Calculated properties

PBEsol gives tetragonal ordered Ga0.2Al0.8P (I-4m2) (keeping the GaAl4As5 lattice) an incompressibility of 51 GPa.